Computed values

Within r2SCAN+rVV10, C5H9Al3FN2O12P3 (space group P-1) is found to have an average N Bader charge of -1.33 e, an average H Bader charge of 0.12 e, an average Al Bader charge of 2.61 e, an average C Bader charge of 0.50 e, an average P Bader charge of 3.92 e and an average O Bader charge of -1.63 e.